Calculated properties

compound	space group	theory	result
silver bismuth fluoride AgBi2F12	P-1	r2SCAN+rVV10 and HSE06	band center of the strongest IR absorption 436 cm-1; IR intensity of the most intense mode 562 km/mol; total integrated IR intensity 2664 km/mol; frequency of the highest polar LO mode 614 cm-1
rubidium lithium palladium oxide Rb2Li2PdO4	C2/m	HSE	calculated minimum direct energy gap 2.73 eV; calculated band gap with SOC 2.41 eV